Computed values

compound, space group, functional, volume of the conventional unit cell (Z = 4) [Å³], volume per atom [Å³]
Re3B, "Cmcm, orthorhombic", CHGNet 0.3.0 (machine-learned potential), 201.9, 12.62